{"formula": "MoO3-II", "case": "Bi-on-Mo substitution (BiMo), 1 in every 8 substituted", "xc": "r2SCAN+rVV10", "computed width of the largest electronic gap close to EF [eV]": 1.208, "computed energy gap between occupied and unoccupied states [eV]": 1.208, "measured": "undoped MoO3 (α, orthorhombic): band gap 3.0 eV (bulk, approximate value)"}
{"formula": "Al12GeP7As2Sb2", "sg": "P1", "case": "closely spaced dopants", "xc": "r2SCAN+SOC", "computed width of the largest electronic gap close to EF [eV]": 0.606, "computed energy gap between occupied and unoccupied states [eV]": 0.246}
{"formula": "ScInAlN3", "sg": "P2/m", "case": "Si-on-Al substitution (SiAl), 1 in every 4 substituted", "xc": "r2SCAN", "computed width of the largest electronic gap close to EF [eV]": 1.271, "computed energy gap between occupied and unoccupied states [eV]": 0.000}
{"formula": "HfTi2GeO8", "sg": "Cm", "case": "Zr-on-Ti substitution (ZrTi) (5-fold site), 1 in every 6 substituted", "xc": "HSE06", "computed width of the largest electronic gap close to EF [eV]": 4.405, "computed energy gap between occupied and unoccupied states [eV]": 4.405}
{"formula": "LaScTl2Se4", "sg": "P2/m", "xc": "PBEsol", "computed width of the largest electronic gap close to EF [eV]": 0.645, "computed energy gap between occupied and unoccupied states [eV]": 0.645}
{"formula": "CsRbAuP", "sg": "P21/m", "case": "neutral Rb vacancy (VRb), supercell size: 32 atoms", "xc": "r2SCAN", "remark": "doubtful: the moment doesn't fit the electron count, so bands are partly filled on this k-mesh", "computed width of the largest electronic gap close to EF [eV]": 1.031, "computed energy gap between occupied and unoccupied states [eV]": 0.000}
{"formula": "β-KP2BiSe6", "xc": "B3PW91", "computed width of the largest electronic gap close to EF [eV]": 3.044, "computed energy gap between occupied and unoccupied states [eV]": 3.044}
{"formula": "Ga2Se2Te", "sg": "I41md", "case": "Na-on-Ga substitution (NaGa), 1 in every 12 substituted", "xc": "DD-RSH-CAM", "computed width of the largest electronic gap close to EF [eV]": 1.732, "computed energy gap between occupied and unoccupied states [eV]": 1.732}